DFT results

PdAu$_{6}$Zn$_{2}$ (space group C2/m) by DFT (r2SCAN) -> C$_{44}$ 28.8 GPa, C$_{55}$ 28.2 GPa, C$_{66}$ 51.7 GPa, C$_{15}$ -11.6 GPa, C$_{25}$ 3.5 GPa, C$_{35}$ -7.1 GPa